Calculated properties

We ran r2SCAN+rVV10 on Li₂CdI₄ [I4̄, #82] and found that its nearest neighbours (Li–I) is 2.75 Å and its nearest neighbours (Cd–I) is 2.81 Å.

We ran hybrid DFT (HSE06) on Mo₄PoTe₇ [P3̄m1, #164] and found that its computed least direct gap is 1.24 eV and its computed band gap with spin-orbit coupling is 1.09 eV.